Calculated properties

With r2SCAN+U, we obtain for Ag3PuF8 (C2/m) a μ_Pu of 3.56 μ_B.